{"formula": "B2 W0.5Mo0.5", "xc": "DFT-r2SCAN", "average on-site IFC (W) [N/m]": 253, "average on-site IFC (Mo) [N/m]": 278}
{"formula": "antimony telluroiodide", "sg": "C2/m, no. 12", "xc": "r2SCAN+rVV10", "average on-site IFC (Sb) [N/m]": 90, "average on-site IFC (Te) [N/m]": 97, "average on-site IFC (I) [N/m]": 35}
{"formula": "GdFeO3-type bismuth manganite", "xc": "r2SCAN+U", "average on-site IFC (Bi) [N/m]": 153, "average on-site IFC (Mn) [N/m]": 278, "average on-site IFC (O) [N/m]": 133}
{"formula": "SiAs4Se8", "sg": "F-43m, no. 216", "xc": "r2SCAN+rVV10", "average on-site IFC (Si) [N/m]": 202, "average on-site IFC (As) [N/m]": 99, "average on-site IFC (Se) [N/m]": 100}
{"formula": "LiIrF6", "sg": "R-3, no. 148", "xc": "DFT-r2SCAN", "average on-site IFC (Li) [N/m]": 41, "average on-site IFC (Ir) [N/m]": 980, "average on-site IFC (F) [N/m]": 158}
{"formula": "Nd2Co(SO4)2(TeO3)2", "sg": "P-1, no. 2", "xc": "r2SCAN+U", "average on-site IFC (Nd) [N/m]": 208, "average on-site IFC (Co) [N/m]": 187, "average on-site IFC (Te) [N/m]": 489, "average on-site IFC (S) [N/m]": 1226, "average on-site IFC (O) [N/m]": 297}
{"formula": "ScIn2VO6", "sg": "R3", "xc": "r2SCAN+U", "average on-site IFC (Sc) [N/m]": 242, "average on-site IFC (In) [N/m]": 252, "average on-site IFC (V) [N/m]": 283, "average on-site IFC (O) [N/m]": 182}
{"formula": "SrBi3CuS6", "sg": "Pmc21, no. 26", "xc": "DFT-r2SCAN", "average on-site IFC (Sr) [N/m]": 70, "average on-site IFC (Bi) [N/m]": 93, "average on-site IFC (Cu) [N/m]": 49, "average on-site IFC (S) [N/m]": 89}
{"formula": "KH3Cl4", "sg": "R-3c, no. 167", "xc": "DFT-r2SCAN", "average on-site IFC (K) [N/m]": 21, "average on-site IFC (H) [N/m]": 103, "average on-site IFC (Cl) [N/m]": 111}
{"formula": "Ga2AlAsTe3", "sg": "Cm, no. 8", "xc": "r2SCAN+rVV10", "average on-site IFC (Ga) [N/m]": 132, "average on-site IFC (Al) [N/m]": 140, "average on-site IFC (As) [N/m]": 161, "average on-site IFC (Te) [N/m]": 112}
{"formula": "Bi2Ta3S6", "sg": "P63/mcm, no. 193", "xc": "DFT-r2SCAN", "average on-site IFC (Bi) [N/m]": 57, "average on-site IFC (Ta) [N/m]": 300, "average on-site IFC (S) [N/m]": 192}
{"formula": "CaSnB2S6", "sg": "R-3", "xc": "DFT-r2SCAN", "average on-site IFC (Ca) [N/m]": 73, "average on-site IFC (Sn) [N/m]": 160, "average on-site IFC (B) [N/m]": 296, "average on-site IFC (S) [N/m]": 171}
{"formula": "Zn3In2F8", "sg": "C2/m", "xc": "r2SCAN+rVV10", "average on-site IFC (Zn) [N/m]": 184, "average on-site IFC (In) [N/m]": 52, "average on-site IFC (F) [N/m]": 92}
{"formula": "Ba3Hf2MoO9", "sg": "C2/m, no. 12", "xc": "r2SCAN+U", "average on-site IFC (Ba) [N/m]": 102, "average on-site IFC (Hf) [N/m]": 365, "average on-site IFC (Mo) [N/m]": 417, "average on-site IFC (O) [N/m]": 171}
{"formula": "Ag2NiCr3Se8", "sg": "R-3m, no. 166", "xc": "DFT-r2SCAN", "average on-site IFC (Ag) [N/m]": 76, "average on-site IFC (Ni) [N/m]": 148, "average on-site IFC (Cr) [N/m]": 150, "average on-site IFC (Se) [N/m]": 124}
{"formula": "BeP2", "sg": "P21/c", "xc": "DFT-r2SCAN", "average on-site IFC (Be) [N/m]": 159, "average on-site IFC (P) [N/m]": 237}
{"formula": "LaAgOSe", "sg": "P4/nmm, no. 129", "xc": "DFT-r2SCAN", "average on-site IFC (Ag) [N/m]": 44, "average on-site IFC (La) [N/m]": 169, "average on-site IFC (O) [N/m]": 130, "average on-site IFC (Se) [N/m]": 79}